DFT results

LDA gives TiNbGaC (space group Pm) a density of states N(E) averaged over approximately EF ± 0.2 eV of 0.437 states/eV per atom.
r²SCAN gives orthorhombic gold copper selenide (AuCuSe) (space group Cmcm, no. 63) (on the lattice of AuCuS) a density of states N(E) averaged over approximately EF ± 0.2 eV of 0.071 states/eV per atom.
PBEsol predicts that cubic intermetallic WMg6 (space group Fm-3m, no. 225) has a density of states N(E) averaged over approximately EF ± 0.2 eV of 1.075 states/eV per atom, a VRH shear modulus G of 27.25 GPa, a Young's modulus E in the Hill approximation of 70.37 GPa, a single-crystal elastic constant C11 of 78.11 GPa, a single-crystal elastic constant C12 of 45.12 GPa and a single-crystal elastic constant C44 of 38.16 GPa.
TM gives orthorhombic intermetallic Zr2Co2Ni (space group Immm, no. 71) a density of states N(E) averaged over approximately EF ± 0.2 eV of 1.160 states/eV per atom.
r²SCAN predicts that tetragonal intermetallic PdNiSn4 (space group P4/mmm, no. 123) has a density of states N(E) averaged over approximately EF ± 0.2 eV of 0.393 states/eV per atom, a Drude ħω_p (rms average over x, y and z) of 6.141 eV, an ab-plane unscreened plasma frequency of 6.187 eV, a Drude ħω_p (c-axis component) of 6.047 eV, a direction-averaged resistivity scaling figure of merit (ρ0λ) of 12.33 10⁻¹⁶ Ω m² and a ρ0λ within the basal plane of 12.31 10⁻¹⁶ Ω m².
r²SCAN predicts that trigonal NbTi2SiC4 (space group P3m1, no. 156) has a density of states N(E) averaged over approximately EF ± 0.2 eV of 0.439 states/eV per atom.
LDA gives trigonal potassium aluminum fluoride (K2AlF6) (space group P-3m1, no. 164) a density of states N(E) averaged over approximately EF ± 0.2 eV of 1.404 states/eV per atom.
PBEsol predicts that orthorhombic zirconium vanadium carbide (ZrV2C2) (space group Immm, no. 71) (on the lattice of ZrNb2C2) has a density of states N(E) averaged over approximately EF ± 0.2 eV of 0.476 states/eV per atom.
PBEsol predicts that NbAu2 (space group P6/mmm) has a density of states N(E) averaged over approximately EF ± 0.2 eV of 0.325 states/eV per atom and a Fermi-surface average of vF of 5.973 10⁵ m/s.
HSE06 gives WC-type molybdenum mononitride a density of states N(E) averaged over approximately EF ± 0.2 eV of 0.439 states/eV per atom and a Fermi-surface average of vF of 7.770 10⁵ m/s.
OFR2 gives hexagonal vanadium zinc aluminum carbide (V4ZnAlC2) (space group P-6m2, no. 187) (+3% uniaxial strain along [1-100], other dimensions held) a density of states N(E) averaged over approximately EF ± 0.2 eV of 0.598 states/eV per atom.
PBEsol gives Cu2FeGaSe4 (space group I-42m) a density of states N(E) averaged over approximately EF ± 0.2 eV of 0.549 states/eV per atom, a spin polarization near the Fermi level of -16.50 % and a maximum local spin moment of 3.106 Bohr magnetons.
optB88-vdW predicts that tetragonal intermetallic Ta3ZrW2 (space group P4/mmm, no. 123) (on the lattice of Ta3NbW2) has a density of states N(E) averaged over approximately EF ± 0.2 eV of 0.968 states/eV per atom.
HSEsol gives tetragonal lutetium platinum silicide (Lu2Pt5Si2) (space group P4/mmm, no. 123) a density of states N(E) averaged over approximately EF ± 0.2 eV of 0.250 states/eV per atom.
AM05+SOC gives cubic intermetallic Nb2VMo (space group Fm-3m, no. 225) a density of states N(E) averaged over approximately EF ± 0.2 eV of 1.276 states/eV per atom.
r2SCAN+rVV10 predicts that rhombohedral iridium platinum nickel silicide (IrPtNiSi3) (space group R3m, no. 160) (on the lattice of CoPtNiSi3) has a density of states N(E) averaged over approximately EF ± 0.2 eV of 0.409 states/eV per atom.
AM05 gives tetragonal intermetallic RuRh2Pt (space group I4/mmm, no. 139) a density of states N(E) averaged over approximately EF ± 0.2 eV of 1.093 states/eV per atom and a Fermi-surface average of vF of 4.748 10⁵ m/s.
LDA gives rhombohedral intermetallic Sc4CoCu2Ga (space group R-3m, no. 166) a density of states N(E) averaged over approximately EF ± 0.2 eV of 0.644 states/eV per atom.
LDA gives a film with its surfaces parallel to the (100) planes of intermetallic RhPt2Zn (about 8 Å thick ({110} on the underlying tetragonal axes)) a density of states N(E) averaged over approximately EF ± 0.2 eV of 1.027 states/eV per atom and a maximum local spin moment of 0.000 Bohr magnetons.
SOGGA predicts that orthorhombic silver silicide (Ag5Si) (space group Amm2, no. 38) (+3% uniaxial strain along [100], other dimensions held) has a density of states N(E) averaged over approximately EF ± 0.2 eV of 0.313 states/eV per atom.
HSE06 gives tetragonal PbPdBN (space group P4/nmm, no. 129) a density of states N(E) averaged over approximately EF ± 0.2 eV of 0.113 states/eV per atom.
optB88-vdW gives tetragonal intermetallic TiIr2Au (space group P4/mmm, no. 123) (on the lattice of TiIr2Cu) a density of states N(E) averaged over approximately EF ± 0.2 eV of 0.546 states/eV per atom and a Fermi-surface average of vF of 4.483 10⁵ m/s.
PBEsol predicts that trigonal WVS3Se (space group P3m1, no. 156) has a density of states N(E) averaged over approximately EF ± 0.2 eV of 0.339 states/eV per atom, a spin polarization near the Fermi level of -45.62 % and a maximum local spin moment of 0.897 Bohr magnetons.
r²SCAN gives tetragonal intermetallic RuPt2Cd (space group P4/mmm, no. 123) a density of states N(E) averaged over approximately EF ± 0.2 eV of 0.852 states/eV per atom, a Fermi-surface average of vF of 3.590 10⁵ m/s, a Drude ħω_p (rms average over x, y and z) of 5.242 eV, an ab-plane unscreened plasma frequency of 5.959 eV, a Drude ħω_p (c-axis component) of 3.379 eV and a direction-averaged resistivity scaling figure of merit (ρ0λ) of 9.469 10⁻¹⁶ Ω m².